Calculated properties

PdW15 [R-3m], near pair
functional: PET-MAD-S 1.6 (machine-learned potential)
interaction energy of the pair (negative for attraction): -0.349 eV

CaAu3Bi [Cmcm]
functional: r²SCAN
computed band gap: 0.00 eV